Calculated properties

CdMg2Te4Zn (space group Amm2), Cu_Cd, 1/4 substitution / r2SCAN meta-GGA / net magnetic moment of the simulation cell (spin only) 0.913 Bohr magnetons / highest spin moment of any atom 0.230 Bohr magnetons
anti-Ruddlesden–Popper Bi2Ca4O / r²SCAN+rVV10 / per-axis rms displacement of Ca atoms from equilibrium at 298 K 0.109 Å / per-axis rms displacement of Bi atoms from equilibrium at 298 K 0.096 Å / per-axis rms displacement of O atoms from equilibrium at 298 K 0.170 Å